Compound  Symmetry  Functional  Bi 6p electron count per atom (filled states)  Bi 6p-band center vs. E_F (occupied states) [eV]
Mg5In6Bi  Immm  r2SCAN  3.4  -3.27